DFT results

[rVV10] InGa3Te4 in P3m1, No. 156: unit cell volume = 263.3 Å³, number of formula units Z = 1
[r2SCAN] FeB-type ZrGe: unit cell volume (Z = 4) = 150.4 Å³
[BLYP] pyrite-type SiP2 in Pa-3: unit cell volume (12 atoms) = 202.2 Å³
[r2SCAN] Ta2Cr3Si in P6_3/mmc, No. 194: unit cell volume (Z = 2) = 162.8 Å³, volume per atom = 13.57 Å³